First-principles data

At the DFT-r2SCAN level, MgSn(PO4)2 (C2/m, no. 12) shows a nearest-neighbour P–O distance of 1.48 angstrom, a nearest-neighbour Mg–O distance of 1.96 angstrom and a nearest-neighbour Sn–O distance of 2.01 angstrom.
According to r²SCAN+rVV10, amorphous S50Te26Sb24 (remark: a learned potential made the glass; this method failed its lab check; its conductivities tend to be low) has a vibrational thermal conductivity at 100 K in the Allen–Feldman model of 0.148 W/(m·K), a vibrational thermal conductivity at 150 K in the Allen–Feldman model of 0.161 W/(m·K), a vibrational thermal conductivity at 200 K in the Allen–Feldman model of 0.167 W/(m·K), a vibrational thermal conductivity at 250 K in the Allen–Feldman model of 0.170 W/(m·K), a vibrational thermal conductivity at 400 K in the Allen–Feldman model of 0.174 W/(m·K) and a vibrational thermal conductivity at 500 K in the Allen–Feldman model of 0.175 W/(m·K).
At the r²SCAN+rVV10 with HSE06 band edges level, CaAl4O7(100) with a SrCaSn(100) overlayer shows a valence band offset E_v(film) − E_v(substrate) of 4.30 eV and a conduction band offset E_c(film) − E_c(substrate) of -0.96 eV.
At the DFT-HSE06 level, CsCeAuTe3 (Cmcm) shows a calculated E_g of 0.93 eV.
According to r²SCAN+rVV10, Ta2C(0001) on a Ti2AlN(0001) substrate has a work per unit area to separate the interface into two free surfaces of 6.13 J m⁻², a shortest nearest-neighbor distance across the interface of 2.97 angstrom and an interfacial contact potential of 0.232 eV.
At the DFT-r2SCAN level, the Ti-V-Mo compound Ti2VMo2 (R-3m, no. 166) shows a bulk modulus of 170 GPa.
At the r²SCAN+U level, K2NiF4-type CaNdAlO4 (I4mm, no. 107) shows a bulk modulus of 176 GPa.
According to DFT-r2SCAN, barium rhodium oxide (Ba3Rh2O9) (R-3c, no. 167) has a Neel temperature of 123 K, a mean-field ordering temperature of 276 K, a paramagnetic Curie–Weiss temperature of -265 K, an energy span of the magnon dispersion of 53 meV, a largest spin-wave velocity of 26 km/s and a lowest magnon velocity of 11 km/s.
According to DFT-r2SCAN, the Ca-Mg-Ga compound Ca3MgGa (Pm-3m, no. 221) has an imaginary part of the interband dielectric function at 0.5 eV of 60, an imaginary part of the interband dielectric function at 0.75 eV of 49, an imaginary part of the interband dielectric function at 1 eV of 30, an imaginary part of the interband dielectric function at 1.25 eV of 20, an imaginary part of the interband dielectric function at 1.5 eV of 16 and an imaginary part of the interband dielectric function at 2 eV of 6.1.
According to DFT-r2SCAN, SnB4S7 (Pmn21, no. 31) (remark: signs depend on the cell's orientation) has a lattice contribution to the linear electro-optic coefficient r33 of 2.77 pm/V, a lattice contribution to the linear electro-optic coefficient r13 of 0.18 pm/V, a lattice contribution to the linear electro-optic coefficient r23 of -0.09 pm/V, a lattice contribution to the linear electro-optic coefficient r51 of 0.68 pm/V and a lattice contribution to the linear electro-optic coefficient r42 of 0.71 pm/V.
According to r²SCAN+rVV10 with HSE06 band edges, a fluorine monovacancy (V_F) in CH10AlFN2O6P2 (Cmcm, no. 63) (remark: further charges may be stable) has a spectral width of the emission at T = 300 K (h⁺ capture, initial q = 0) of 0.93 eV.
According to r²SCAN+rVV10 shifted to the HSE06 gap, C13H13N3O6 (P-1) has a RI at 589 nm (33° from the c axis) of 1.60, a real part of the refractive index at 589 nm with the electric field 35° off the b axis of 1.84 and a refractive index for 589 nm light polarised at an angle of 35° to the a-axis of 1.92.
According to r²SCAN+rVV10 with HSE06 band edges, hydrogen in an interstitial position (H_i) in strontium tin arsenide (Sr3SnAs4) (Pnma, no. 62) (in the growth that favours it most) has a formation energy (charge +1, Fermi level at VBM) of 0.85 eV and a formation energy (charge -1, Fermi level at VBM) of 1.80 eV.
According to DFT-r2SCAN, sodium aluminum tin telluride (NaAlSnTe4) (I-4, no. 82) has a static relative permittivity of 9.0.
At the DFT-r2SCAN level, BYF (P4/mmm, no. 123) shows a C11 of 145 GPa, a C12 of 49.5 GPa, a C13 of 32.9 GPa, a C33 of 112 GPa, a C44 of 27.4 GPa and a C66 of 40.5 GPa.
At the r²SCAN+rVV10 level, cesium lithium tin arsenide (CsLiSnAs2) (C2/m, no. 12) shows an electron effective mass along the b axis of 0.091 m_e, an effective mass of electrons at an angle of 16° to [101] of 0.32 m_e and a m_e* along [10−1] of 0.42 m_e.